DFT results

r2SCAN predicts that Pt2IrNi9 (No. 123) has a density of states at the Fermi level of 1.20 per eV per atom. HSE12s predicts that Au2SrSi2 (No. 139) has a theoretical bandgap energy of 0.00 eV. r²SCAN+rVV10 predicts that (C8H14N2)Br2 (No. 2) (remark: without LO-TO splitting) has an ω_max(Γ) of 3191 1/cm. r2SCAN gives Al2Au2MgSr (No. 164) a Mg quadrupolar coupling magnitude of 3.37 MHz, a highest nuclear quadrupole resonance frequency of magnesium of 1.01 MHz, a Vzz(Al) of 2.30 ×10²¹ V/m², an EFG asymmetry (Al) of 0.00, an Al quadrupolar coupling magnitude of 8.15 MHz and a highest nuclear quadrupole resonance frequency of aluminum of 2.44 MHz. optB88-vdW gives W3BC3 (No. 44) a density of states within about 0.2 eV of the Fermi energy of 0.507 states/eV per atom. vdW-DF-cx gives Sn2NbBa3O9 (No. 164) (remark: doubtful: it includes the strain energy of another functional's geometry) a formation energy per atom of -2.61 eV/atom. PBEsol predicts that a neutral Cd vacancy (site 1 of 6) in Cd2SeTe (Pmm2) (24-atom cell) (remark: doubtful) has a total magnetic moment per cell of 0.079 Bohr magnetons. HSE06 + SOC predicts that conduction-band electrons in NbSe2Br2 (No. 12) has a thermopower at 600 K for a doping level of 1e+18 cm⁻³ of -736 μV K⁻¹, a thermopower at 600 K for a doping level of 1e+19 cm⁻³ of -537 μV K⁻¹, a thermopower at 600 K for a doping level of 1e+20 cm⁻³ of -338 μV K⁻¹ and a thermopower at 600 K for a doping level of 1e+21 cm⁻³ of -138 μV K⁻¹. r²SCAN+rVV10 predicts that a dilute Mn solute in BaAs3 (C2/m) (remark: it replaces As; with a chemical potential of -0.2 eV for the replaced atom) has a heat of solution ΔH_sol from the pure element of 0.48 eV. r2SCAN gives Ti7P2S2 (No. 44) an avg. Bader charge (Ti) of 1.06 e, an avg. Bader charge (P) of -1.89 e and an avg. Bader charge (S) of -1.81 e. r²SCAN+rVV10 predicts that Na (100) deposited on ZrS (001) has an ideal work of separation of 0.472 J/m^2, a shortest film–substrate distance of 2.77 Å and a contact potential difference V_CPD of -0.667 eV. HSE06 predicts that BaCa2(AsO4)2 (R-3m) has a theoretical bandgap energy of 5.93 eV. r²SCAN+rVV10 shifted to the HSE06 gap gives Rb3TeS2 (No. 189) a theoretical offset of the absorption onset above the band gap of 1.68 eV, an energy at which direct absorption first reaches 10 per micrometre of 2.97 eV, a coefficient of direct absorption for 589 nm light of 0.32 per μm and a η_max of an ideal 0.5 μm thick solar cell (direct transitions only) of 4.1 %. r²SCAN fit to orders, Monte Carlo predicts that alpha-NiS (No. 194) (transition: Néel) has a Néel temperature from energy mapping of 937 K. As measured, it has a Néel temperature of 265 K (B8 (NiAs type)). r2SCAN predicts that YScF6 (Fm-3m) has a softest optical mode frequency at q = 0 (negative if unstable) of 12.77 1/cm. AM05 predicts that UCo5Si3 (P4/mmm) (+0.75% biaxial strain in the (001) plane) has a density of states within about 0.2 eV of the Fermi energy of 1.659 states/eV per atom, a spin polarization around the Fermi energy of 24.76 % and a maximum local spin moment of 1.243 Bohr magnetons. r2SCAN predicts that BaTe2O7 (No. 13) has a V/N of 14.4 Å³ per atom. r2SCAN gives SrNiPdAs2 (P4/nmm) a reflectance at 450 nm of 31 %, a reflectance at 550 nm of 45 %, a reflectance at 633 nm of 54 % and a reflectance at 650 nm of 56 %. HSE06 gives BaCa2Sn (Cmcm) (-0.8% biaxial strain in the (001) plane) a V/N of 40.3 Å³ per atom. r²SCAN+rVV10 gives C8H5N5 (No. 2) an incompressibility of 13 GPa. r2SCAN gives ZnFeZr2 (No. 123) a density of states at the Fermi level of 0.60 per eV per atom. r2SCAN predicts that Sn3Ni12Si (No. 123) has an avg. Bader charge (Ni) of -0.18 e, an avg. Bader charge (Sn) of 0.58 e and an avg. Bader charge (Si) of 0.44 e. r2SCAN gives La2Pt4Ge3Bi (No. 115) a Bi 6p orbital occupancy per atom of 3.1 and a bismuth 6p band centre (filled states only, Fermi level at zero) of -4.06 eV. LDA gives MgHgBeTe3 (No. 44) (remark: doubtful: it includes the strain energy of another functional's geometry) a formation energy per atom of -0.39 eV/atom.